First-principles data

According to PBEsol + spin-orbit coupling, CuIr₂La₂ in Immm, No. 71 has a phonon energy ħω below which 50% of the resistivity ρ(77 K) arises of 7.8 meV.

According to r²SCAN+rVV10 with HSE06 band edges, Ni_{Cd} in BeCd₃Te₄ in I4̄2m, No. 121 (Wyck. 2a, frac. coords. 0 0 0) has an emission FWHM at 300 K for hole capture in charge state -1 of 0.23 eV.